At the r2SCAN+rVV10 level, TiSn4O10 (P-1) shows a unit cell volume (30 atoms) of 350.1 Å³.
At the GGA-PBEsol level, ordered InAs0.25P0.75 (Pm-3m, no. 221) shows a volume of the conventional unit cell (8 atoms) of 167.2 Å³.
According to GGA-PBEsol, Cu2ZnGeTe2Se2 (Fmm2, no. 42) has a unit cell volume of 767.4 Å³ and a number of formula units Z of 4.
According to r²SCAN, CrAl (Pm-3m, no. 221) has a volume of the conventional unit cell of 29.03 Å³ and a number of atoms in the cell of 2.